* MgHg2Se3 in Cm: DFT (r2SCAN) conventional cell volume (Z = 2) 340.6 Å³
* Bi2TbLi3 in P-3m1: DFT (r2SCAN) cell volume V 136.3 Å³, number of formula units Z 1